Computed values

MgCa2S3 (space group Immm)
functional: PBEsol
remark: without LO-TO splitting
highest zone-center phonon: 279 cm-1

RbH$_{3}$P$_{2}$O$_{6}$ (space group P-1, No. 2)
functional: r2SCAN
remark: without LO-TO splitting
highest zone-center phonon: 2891 cm-1

C$_{10}$H$_{6}$Br$_{6}$N$_{2}$O$_{2}$ (space group P-1, No. 2)
functional: rVV10
remark: without LO-TO splitting
highest zone-center phonon: 3378 cm-1

KAg2PS4 (space group I-42m)
functional: r2SCAN
remark: without LO-TO splitting
highest zone-center phonon: 522 cm-1

black orthorhombic CsPbI$_{3}$, under biaxial strain of +1% in the (001) plane
functional: r2SCAN
remark: without LO-TO splitting
highest zone-center phonon: 115 cm-1

CdSc2SiN4 (space group I-42m), at 10 GPa
functional: HSE06
remark: without LO-TO splitting
highest zone-center phonon: 847 cm-1

CdHgSSe (space group R3m, No. 160)
functional: MACE-MPA-0 (machine-learned potential)
remark: without LO-TO splitting
highest zone-center phonon: 251 cm-1

Hf$_{2}$CoCu$_{3}$Al$_{2}$ (space group P3m1, No. 156)
functional: MACE-MPA-0 (machine-learned potential)
remark: without LO-TO splitting
highest zone-center phonon: 325 cm-1

Sc$_{5}$Al$_{3}$N$_{8}$ (space group R-3m, No. 166)
functional: PBEsol
remark: without LO-TO splitting
highest zone-center phonon: 730 cm-1

VZrCN (space group I4$_{1}$md, No. 109)
functional: SevenNet-l3i5 (machine-learned potential)
remark: without LO-TO splitting
highest zone-center phonon: 608 cm-1

Ca2VO4 (space group I4/mmm)
functional: PET-OMat-S (machine-learned potential)
remark: without LO-TO splitting
highest zone-center phonon: 620 cm-1

KLiO (space group F-43m, No. 216)
functional: LDA
remark: without LO-TO splitting
highest zone-center phonon: 332 cm-1

MgAl2TiO6 (space group R3), -2.4% uniaxial strain along [0001]
functional: PBEsol
remark: without LO-TO splitting
highest zone-center phonon: 719 cm-1

B2 CoAl (space group Pm-3m), +3% shear strain between [001] and [110]
functional: PET-OMat-S (machine-learned potential)
remark: without LO-TO splitting
highest zone-center phonon: 348 cm-1

Zn2Cd3S3Se2 (space group R3m)
functional: PET-OMat-S (machine-learned potential)
remark: without LO-TO splitting
highest zone-center phonon: 304 cm-1

Hf$_{3}$TiN$_{4}$ (space group R-3m, No. 166)
functional: r2SCAN
remark: without LO-TO splitting
highest zone-center phonon: 533 cm-1